When CaW2O6 (P1) is calculated with r2SCAN+U, the minimum tungsten–oxygen bond distance d_min is 1.89 angstrom and the minimum calcium–oxygen bond distance d_min is 2.36 angstrom.